Calculated properties

Calculations on Ca2SnAs2 [P4/mbm, no. 127] with r2SCAN+rVV10 yield a calculated band gap with spin-orbit coupling of 0.00 eV.